Calculated properties

formula; symmetry; system; functional; thermopower at 900 K for a doping level of 1e+18 cm⁻³ [uV/K]; thermopower at 900 K for a doping level of 1e+19 cm⁻³ [uV/K]; thermopower at 900 K for a doping level of 1e+20 cm⁻³ [uV/K]; thermopower at 900 K for a doping level of 1e+21 cm⁻³ [uV/K]
Ba2AuAs; Fm-3m; holes; HSE06 + SOC; 222; 501; 320; 144
CuPtAsS2; Cmc21; electrons as charge carriers; HSE06 + SOC; -67; -280; -286; -147
Mg3MoN4; C2/m; electrons as charge carriers; r2SCAN + SOC; -739; -541; -344; -158
K2NiF4-type Ca2GeO4; I4/mmm; holes; r2SCAN + SOC; 780; 581; 384; 196
YNbPt2Sn2; Pmn21; holes; HSE06 + SOC; 303; 468; 280; 114
geversite (platinum diantimonide); -; holes; HSE06 + SOC; 82; 98; 188; 107
SrSi6N8; Imm2; holes; HSE06 + SOC; 790; 592; 393; 194
GaAl4P5; Imm2; electrons as charge carriers; r2SCAN + SOC; -618; -420; -230; -91